Calculated properties

* hexagonal Nb<sub>5</sub>Se<sub>8</sub> [P6<sub>3</sub>/mmc, No. 194]: r2SCAN average Bader charge of Nb 1.40 e, average Bader charge of Se -0.87 e